{"compound": "NiRhIr", "space_group": "I4mm", "method": "DFT-r2SCAN", "formation energy [eV per atom]": 0.04}
{"compound": "C₁₂H₁₆N₃O₂", "space_group": "C2/c", "method": "r²SCAN+rVV10", "formation energy [eV per atom]": -0.08}
{"compound": "CaCuMg₆O₈", "space_group": "P4/mmm", "method": "DFT-r2SCAN", "formation energy [eV per atom]": -2.63}
{"compound": "AgInSeS", "space_group": "I2₁2₁2₁", "method": "r²SCAN+rVV10", "formation energy [eV per atom]": -0.53}
{"compound": "Ca₂TaN₃", "space_group": "C2/m", "method": "DFT-PBEsol", "formation energy [eV per atom]": -1.36}
{"compound": "IrTe₈I₅", "space_group": "P1̄", "method": "r²SCAN+rVV10", "formation energy [eV per atom]": -0.17}
{"compound": "PtTe", "space_group": "R3̄m", "method": "DFT-r2SCAN", "formation energy [eV per atom]": -0.19}
{"compound": "Sc4GeS2", "space_group": "Cmcm", "method": "DFT-r2SCAN", "formation energy [eV per atom]": -1.54}
{"compound": "Sr₂Sb", "space_group": "P4/nmm", "method": "r²SCAN+rVV10", "formation energy [eV per atom]": -1.02}
{"compound": "SrAuSi", "space_group": "P6₃/mmc", "method": "MACE-MPA-0 (machine-learned potential)", "formation energy [eV per atom]": -0.63}
{"compound": "double perovskite barium nickel tungstate", "method": "DFT-r2SCAN", "formation energy [eV per atom]": -2.62}
{"compound": "C₃H₅NSe₂", "space_group": "P1̄", "method": "r²SCAN+D4", "remark": "doubtful: it includes the strain energy of another functional's geometry", "formation energy [eV per atom]": -0.03}
{"compound": "CsRbCu2SSe", "space_group": "Amm2", "system": "1 + 1 superlattice", "method": "DFT-r2SCAN", "formation energy [eV per atom]": -0.87}
{"compound": "BeInAlS₄", "space_group": "I4̄", "method": "mBEEF", "formation energy [eV per atom]": -1.04}
{"compound": "Y3Pd4As4", "space_group": "Immm", "method": "DFT-r2SCAN", "formation energy [eV per atom]": -1.12}
{"compound": "Mn₃FeCoGe₃", "space_group": "P6₃22", "method": "DFT-r2SCAN", "remark": "doubtful: it includes the strain energy of another functional's geometry", "formation energy [eV per atom]": -0.13}